DFT (r2SCAN) gives LaYSe2S [P21/m] a net magnetic moment of 0.00 μB per formula unit. rVV10 predicts that MnGe2I6 [C2/m] (remark: another spin order may be lower) has a total spin moment per formula unit of 5.00 μB. DFT (r2SCAN) predicts that Al$_2$TeO$_6$ [R3] has a total spin moment of 0.00 μB/formula unit. PBEsol+SOC predicts that NbMo2CrN2 [P4mm] (remark: another spin order may be lower) has a total spin moment of 1.72 μB/formula unit. DFT (r2SCAN) gives Ag$_7$GeO$_4$ [F-43m] a magnetic moment of 0.00 μB/formula unit. hybrid DFT (HSE06) predicts that KHoW2O8 [C2/c] (remark: 4f moments left out) has a magnetic moment per formula unit of 0.00 μB. r2SCAN+rVV10 gives Cs2RuCl7 [Fm-3m, No. 225] (remark: the magnetic order is undecided) a total spin moment per formula unit of 3.0 μB. r2SCAN+rVV10 gives MgSnSe [Cm] a net magnetic moment of 0.00 μB per formula unit. DFT (r2SCAN) gives Gd$_2$YMg$_3$Rh$_2$Cu [Amm2] a magnetic moment per formula unit of 15.07 μB. DFT (PBEsol) predicts that MoIn2SbO8 [Cmmm] (remark: not the ground state) has a net magnetic moment of 0.94 μB/formula unit. DFT (PBEsol) predicts that Cs$_4$RuO$_4$ [I4/m] (remark: not the ground state) has a M$_{tot}$ of 2.00 μB per formula unit. DFT (r2SCAN) predicts that VBe$_4$C$_3$ [R-3m] (remark: the magnetic order is undecided) has a total magnetic moment of 0.70 μB/formula unit. DFT (PBEsol) predicts that V$_2$Cr$_2$GaSe$_8$ [Imm2] has a total spin moment of 4.98 μB/formula unit. DFT (r2SCAN) predicts that PaOs$_4$B$_4$ [P4$_2$/n] has a net magnetic moment of 0.00 μB per formula unit. DFT (r2SCAN) gives K$_2$Ag$_6$S$_7$ [P3] a magnetic moment of 0.00 μB per formula unit. r2SCAN+rVV10 predicts that HgCd$_3$Se$_4$ [P-4m2] has a total magnetic moment of 0.00 μB/formula unit. DFT (r2SCAN) predicts that Zr$_4$Al$_3$ [P6/mmm] has a net moment per formula unit of 0.00 μB. DFT (r2SCAN) predicts that Ru3Si [Pnma] has a total spin moment per formula unit of 0.00 μB. DFT (r2SCAN) gives Be$_2$B$_2$O$_5$ [Imm2] a magnetic moment of 0.00 μB per formula unit. DFT (r2SCAN) predicts that TlHfS$_2$ [P6$_3$/mmc] (remark: the magnetic order is undecided) has a total spin moment of 0.42 μB/formula unit. LDA (VWN) gives Ce2CuO4 [I4/mmm] (remark: another spin order may be lower) a total spin moment of 1.20 μB per formula unit. DFT (PBE) gives LiCoMnO4 [Imma] a net magnetic moment of 0.00 μB/formula unit. DFT (r2SCAN) predicts that Li21Cr6Mn2Si16H2F17 [I4/mmm] has a magnetic moment per formula unit of 0.00 μB. DFT (r2SCAN) gives InCrF$_5$ [Cmcm] a net magnetisation per formula unit of 0.00 μ_B. DFT (PBE) predicts that VNbO$_4$ [Cmmm] (remark: other calculations of this phase find no net moment) has a total spin moment of 1.88 μB per formula unit. DFT (LDA) gives CoAg [Cmmm] (remark: another spin order may be lower) a magnetic moment of 1.69 μB per formula unit. DFT (r2SCAN) gives LaPdSn [P6$_3$/mmc] a net moment per formula unit of 0.50 μB. HISS gives Tl$_2$CrFI$_3$ [Immm] (remark: another spin order may be lower) a net magnetic moment of 4.00 μB/formula unit. DFT (PBEsol) gives MnSnNi10 [C2/m] (remark: another spin order may be lower) a magnetic moment of 7.07 μB/formula unit. DFT (r2SCAN) predicts that Hf$_3$Fe$_8$In [R3m] has a magnetic moment of 15.65 μB per formula unit. r2SCAN+rVV10 gives OsSe6 [P21/c] a magnetic moment per formula unit of 0.00 μB. DFT (r2SCAN) predicts that LiFe$_3$AlSi$_3$N$_8$ [P-4] (remark: the magnetic order is undecided) has a total magnetic moment of 0.00 μB/formula unit.